Simulation summary

crystal; case; method; remark; sole stable charge state q [e]
diamond-cubic Ge; Bi_{Ge} defect; DFT-HSE06; shallow levels aren't counted; 1
beta-Ga2O3; In_{Ga}-Cl_{O} associate; DFT-HSE06; shallow levels aren't counted; 1